First-principles data

r²SCAN run on ordered Mg0.5Hg0.5S (No. 8) finished: cell volume V = 387.8 Å³, number of atoms in the cell = 16, volume per atom = 24.24 Å³
r²SCAN run on Mn4Y3CaSrNaK2O16 (No. 1) finished: cell volume V = 684.3 Å³, number of formula units Z = 2, volume per atom = 12.22 Å³
MACE-MPA-0 (machine-learned potential) run on ordered ZnS0.2Te0.8 (No. 160) finished: cell volume V (hexagonal axes) = 839.1 Å³, number of atoms in the cell = 30
r²SCAN0 run on PdBaTe (No. 216) finished: cell volume V = 362.4 Å³, number of formula units Z = 4
GGA-PBEsol run on GeSi4C2 (No. 160) finished: cell volume V (hexagonal axes) = 593.9 Å³, number of atoms in the cell = 42
r²SCAN run on PbZnAg2Te4 (No. 121) finished: cell volume V (16 atoms) = 528.2 Å³
PET-OMAD-S (machine-learned potential) run on cobalt monoboride (No. 141) finished: cell volume V = 121.1 Å³, number of formula units Z = 8
MACE-MPA-0 (machine-learned potential) run on Au2Ti (No. 139) finished: cell volume V = 103.3 Å³, number of atoms in the cell = 6